{"formula": "Ca16Hf15TeO48", "sg": "P1", "xc": "Slack's formula on r2SCAN's elastic constants", "κ_lat at 300 K from Slack's equation [W/(m K)]": 4.2}